| compound | space group | system | theory | theoretical largest Eg near the Fermi energy [eV] | theoretical electronic gap between occupied and empty levels [eV] |
|---|---|---|---|---|---|
| scandium aluminum nitride ScAlN₂ | C2/m | Ge dopant on an Al site (site 3 of 3), 1/8 substitution | HSE06 | 1.834 | 0.000 |
| stannite-type Cu₂S₄SnZn | - | Na dopant on a Zn site, 1/4 substitution | r2SCAN | 0.474 | 0.000 |